Simulation summary

PBEsol run on YNiSb (F-43m) finished: volume of the conventional unit cell = 246.7 Å³, number of atoms in the cell = 12
PBEsol run on quartz-type GeO2 finished: unit cell volume = 122.6 Å³, number of formula units Z = 3, volume per atom = 13.62 Å³
r2SCAN run on intermetallic PuPtPb (F-43m) finished: unit cell volume = 311.6 Å³, number of atoms in the cell = 12, volume per atom = 25.97 Å³
r2SCAN run on intermetallic VNiRhPt (I-4m2) finished: volume of the unit cell (Z = 2) = 104.8 Å³
PBEsol run on PdSO4 (C2/c) finished: unit cell volume = 345.0 Å³, number of formula units Z = 4
PET-OMat-S (machine-learned potential) run on Ti4Al2Sn5Ge (Cm) finished: cell volume = 468.1 Å³, number of atoms in the cell = 24
r2SCAN run on intermetallic La2Ir3Al (R-3m) finished: conventional cell volume (hexagonal axes, Z = 3) = 345.2 Å³
PBEsol run on nickel tin antimonide Ni2SnSb (P-6m2) finished: unit-cell volume = 66.71 Å³, number of formula units Z = 1